DFT results

- CrNdSrO4 (I4mm): hybrid DFT (HSE06) cell volume 180.6 Å³, number of formula units Z 2
- MnYTe3 (P-1): r2SCAN+rVV10 unit cell volume 347.1 Å³, number of atoms in the cell 10
- Pb5SnSe6 (C2/m): DFT (PBEsol) unit cell volume 672.3 Å³, number of formula units Z 2, volume per atom 28.01 Å³
- Sn8Ga7Pt8Mn (F-43m): DFT (r2SCAN) conventional cell volume (96 atoms) 1919 Å³
- BiTlLi2 (P63/mmc): r2SCAN+rVV10 volume of the conventional unit cell (16 atoms) 361.8 Å³, volume per atom 22.61 Å³
- CdAu2SiS3Te (Cm): DFT (PBEsol) unit-cell volume 364.3 Å³, number of formula units Z 2
- CdAs2 (I4122): PET-OMat-S+D3(BJ) (machine-learned potential) cell volume V 299.7 Å³, number of atoms in the cell 12
- ZnCa4Si7 (P3m1): DFT (r2SCAN) cell volume V 254.0 Å³, number of atoms in the cell 12, volume per atom 21.17 Å³